When YSc4Al2 [R-3m, no. 166] is calculated with r2SCAN meta-GGA, the color coordinate L* is 79, the color coordinate a* is -2, the CIELAB b* is 2 and the C* is 3.

When RuOF [P21/c] is calculated with r2SCAN meta-GGA, the color coordinate L* is 65, the color coordinate a* is 3, the CIELAB b* is 7 and the C* is 8.

When MnCoB2 [Amm2, no. 38] is calculated with r2SCAN meta-GGA, the color coordinate L* is 77, the color coordinate a* is 0.00, the CIELAB b* is 3 and the C* is 3.

We ran r2SCAN meta-GGA on CrMnGaC [R3m, no. 160] and found that its color coordinate L* is 79, its color coordinate a* is 2, its CIELAB b* is 4 and its C* is 5.

When Pd6Ag5Au [C2/m] is calculated with r2SCAN meta-GGA, the color coordinate L* is 80, the color coordinate a* is 0.00, the CIELAB b* is 2 and the C* is 2.

When Fe2NiPd [I4/mmm, no. 139] is calculated with r2SCAN meta-GGA, the color coordinate L* is 82, the color coordinate a* is 1, the CIELAB b* is 3 and the C* is 3.

When LaAu4Ga4 [P4_2/nmc, no. 137] is calculated with r2SCAN meta-GGA, the color coordinate L* is 83, the color coordinate a* is 0.00, the CIELAB b* is 0.00 and the C* is 0.00.

When Zr2Cu2Sn [P4/mbm, no. 127] is calculated with r2SCAN meta-GGA, the color coordinate L* is 76, the color coordinate a* is 0.00, the CIELAB b* is 0.00 and the C* is 0.00.

We ran r2SCAN meta-GGA on Ca5IrAu2 [Pbam, no. 55] and found that its color coordinate L* is 79, its color coordinate a* is -2, its CIELAB b* is 5 and its C* is 5.

When CoPd2Se6 [C2/m, no. 12] is calculated with r2SCAN+rVV10, the color coordinate L* is 78, the color coordinate a* is -1, the CIELAB b* is -1 and the C* is 2.

When Ca3Au2Ga4 [C2/m, no. 12] is calculated with r2SCAN meta-GGA, the color coordinate L* is 84, the color coordinate a* is -3, the CIELAB b* is 3 and the C* is 5.

We ran r2SCAN meta-GGA on Co3Be2Si [P-3m1] and found that its color coordinate L* is 77, its color coordinate a* is -3, its CIELAB b* is 8 and its C* is 8.

When La2NiSn3 [Pmm2, no. 25] is calculated with r2SCAN meta-GGA, the color coordinate L* is 73, the color coordinate a* is 3, the CIELAB b* is 0.00 and the C* is 3.

We ran r2SCAN meta-GGA on SrZnIn4 [Cmcm, no. 63] and found that its color coordinate L* is 89, its color coordinate a* is 1, its CIELAB b* is 1 and its C* is 1.

When YbCdSn [P-62m, no. 189] is calculated with r2SCAN meta-GGA, the color coordinate L* is 82, the color coordinate a* is 0.00, the CIELAB b* is 1 and the C* is 2.

We ran r2SCAN+rVV10 on BaSrNiCu [R3m, no. 160] and found that its color coordinate L* is 76, its color coordinate a* is -2, its CIELAB b* is 2 and its C* is 3.

We ran r2SCAN meta-GGA on TaNb14Sb [P4/mmm, no. 123] and found that its color coordinate L* is 79, its color coordinate a* is 4, its CIELAB b* is 1 and its C* is 4.

When Pd4PtCu7 [P-3m1, no. 164] is calculated with r2SCAN meta-GGA, the color coordinate L* is 85, the color coordinate a* is 1, the CIELAB b* is 6 and the C* is 6.

We ran r2SCAN+rVV10 on Ba2PtGe [R3m, no. 160] and found that its color coordinate L* is 73, its color coordinate a* is 8, its CIELAB b* is 13 and its C* is 15.

We ran r2SCAN meta-GGA on Zr6CO [R32, no. 155] and found that its color coordinate L* is 77, its color coordinate a* is 0.00, its CIELAB b* is 3 and its C* is 3.

We ran r2SCAN meta-GGA on Ba2Pd6InAl [C2/m, no. 12] and found that its color coordinate L* is 78, its color coordinate a* is -2, its CIELAB b* is -1 and its C* is 2.

When Nb2AuB2 [Cmmm, no. 65] is calculated with r2SCAN meta-GGA, the color coordinate L* is 75, the color coordinate a* is 1, the CIELAB b* is 3 and the C* is 3.

We ran r2SCAN meta-GGA on Li(O2)4 [R-3m, no. 166] and found that its color coordinate L* is 29, its color coordinate a* is -3, its CIELAB b* is -18 and its C* is 18.

We ran r2SCAN meta-GGA on Ti2IrAl3 [P63/mmc] and found that its color coordinate L* is 79, its color coordinate a* is 0.00, its CIELAB b* is 8 and its C* is 8.

We ran r2SCAN+U on Cr2ZrTaO8 [Cmmm, no. 65] and found that its color coordinate L* is 46, its color coordinate a* is -1, its CIELAB b* is -6 and its C* is 6.

When MnCo [R-3m, no. 166] is calculated with r2SCAN meta-GGA, the color coordinate L* is 80, the color coordinate a* is 2, the CIELAB b* is 1 and the C* is 3.

We ran r2SCAN meta-GGA on ZrInAl [I4_1/amd, no. 141] and found that its color coordinate L* is 77, its color coordinate a* is -2, its CIELAB b* is 2 and its C* is 3.

When Pd8CuTe2 [Immm, no. 71] is calculated with r2SCAN meta-GGA, the color coordinate L* is 82, the color coordinate a* is -2, the CIELAB b* is 5 and the C* is 6.

When La3BiO2 [I4/mmm, no. 139] is calculated with r2SCAN meta-GGA, the color coordinate L* is 59, the color coordinate a* is -4, the CIELAB b* is -16 and the C* is 16.

We ran r2SCAN meta-GGA on Mg2Pd3Ga [Cmmm, no. 65] and found that its color coordinate L* is 81, its color coordinate a* is 4, its CIELAB b* is 18 and its C* is 19.

When La2MgNi4Sn3 [P-4m2] is calculated with r2SCAN meta-GGA, the color coordinate L* is 73, the color coordinate a* is 3, the CIELAB b* is 4 and the C* is 5.

We ran r2SCAN meta-GGA on BaNb4O5F [P4/mmm, no. 123] and found that its color coordinate L* is 71, its color coordinate a* is -11, its CIELAB b* is 13 and its C* is 17.